PdPtSn2 (P-3m1) by DFT-PBEsol => volume of the unit cell 79.61 Å³, number of atoms in the cell 4